Computed values

When Rb3PbCe2S6 (space group C2/m) is calculated with hybrid DFT (HSE06), the largest sphere-integrated Ce moment magnitude is 0.65 μ_B.